## tetragonal IrAuSn4 in P4/mmm, no. 123
PET-OMat-S (machine-learned potential) results
cell volume (Z = 1): 143.1 Å³

## trigonal Li2Mg7 in P-31m, no. 162
r²SCAN results
volume of the conventional unit cell: 193.2 Å³
number of atoms in the cell: 9

## rhombohedral MgTc4O8 in R-3m, no. 166
PBEsol results
cell volume (hexagonal axes): 423.5 Å³
number of atoms in the cell: 39

## monoclinic YSc4N5 in C2/m, no. 12
PET-OMat-S (machine-learned potential) results
conventional cell volume (Z = 2): 243.8 Å³

## tetragonal CrIr in P4/mmm, no. 123
GAM results
remark: doubtful: a missing or small moment may come from starting with too little spin, or none
cell volume (Z = 1): 25.92 Å³

## hexagonal TaP (tantalum phosphide) in P-6m2, no. 187
SCAN results
cell volume V: 31.08 Å³
number of atoms in the cell: 2

## tetragonal Pt4Ni3PdAu4Al4 in I4mm, no. 107
PET-OMat-S (machine-learned potential) results
volume of the unit cell (32 atoms): 470.9 Å³

## orthorhombic NbWRu2Co2 in Imm2, no. 44
r²SCAN results
volume of the conventional unit cell (Z = 2): 166.4 Å³
volume per atom: 13.87 Å³

## Rb2La2US6 in C2/m
r2SCAN+rVV10 results
unit cell volume (22 atoms): 706.0 Å³
volume per atom: 32.09 Å³

## monoclinic Mg2La2CuAgP4 in Cm, no. 8
r2SCAN+rVV10 results
volume of the unit cell (20 atoms): 423.1 Å³
volume per atom: 21.16 Å³

## rhombohedral NaInO2 (sodium indate) in R-3m, no. 166
PBEsol+D3 results
unit-cell volume (hexagonal axes, 12 atoms): 148.1 Å³

## cubic Rh3Sn in Pm-3m, no. 221
rSCAN results
volume of the conventional unit cell (4 atoms): 60.37 Å³